[SevenNet-0 (machine-learned potential)] BaSbO3 [R-3], -1.5% biaxial strain in the (11-20) plane: lowest zone-centre optic mode frequency (negative when imaginary) = 35.70 1/cm
[r2SCAN meta-GGA] Zn5Cu4 [I4/mmm]: ρ = 8.492 g/cm3, ⟨dNN⟩ = 2.552 Å, unit-cell parameter a = 8.131 Å, unit-cell parameter c = 3.438 Å, avg. NN distance at the Zn site (12 neighbors) = 2.627 Å
[MACE-MPA-0 (machine-learned potential)] cesium bromide CsBr3 [R-3m]: mean atomic volume = 59.9 A^3/atom
[HSE06 hybrid DFT] YMgAl4 [F-43m], on the lattice of CaMgAl4: calculated VBM–CBM gap = 0.00 eV
[HSE06 hybrid DFT] InSiAsO6 [P-31c], Va(O)[0] defect, O-rich: formation energy = 4.40 eV
[r2SCAN meta-GGA] Y4CON2 [I4/mmm]: B0 = 155 GPa
[DFT (PBEsol)] WCo5 intermetallic [Cmmm], -1.2% biaxial strain in the (001) plane: distance from Co to its farthest first-shell neighbor = 2.523 Å, relative change in the (001) interplanar spacing = 1.329 %
[r²SCAN+rVV10] K6MnTe4 [P63mc], at 300 K: lattice component of thermal conductivity (κl) = 0.67 W/m·K, isotopically pure lattice thermal conductivity = 0.68 W/m·K, phonon thermal conductivity κph in grains of size 100 nm = 0.54 W/m·K, lattice contribution to the thermal diffusivity = 0.64 mm²/s, CV = 1.05 MJ/(m³ K), Cv-weighted anharmonic phonon linewidth as % of frequency = 3.2
[HSE06 hybrid DFT] Hf2CuNi intermetallic [Amm2], on the lattice of Hf2PtNi: near-Fermi-level density of states (DOS, window half-width ≈ 0.2 eV) = 0.688 states/eV per atom, ⟨vF⟩ = 2.896 10⁵ m/s
[r²SCAN+rVV10] lanthanum telluride La2Te5 [Cmcm], (010) facet, terminated by 2 Te, with La beneath: surface energy σ = 0.18 J/m²
[r²SCAN+rVV10] rubidium yttrium thorium sulfide Rb3Y2ThS6 [C2/m]: Fermi-level DOS including spin-orbit effects = 0.35 per eV per atom
[r2SCAN meta-GGA] BaBiO(BO3) [C2/m], at 300 K: median heat-carrier speed in the least thermally conductive direction = 1.2 km s⁻¹, median relaxation time τ of the heat carriers in the most thermally resistive direction = 8.5 ps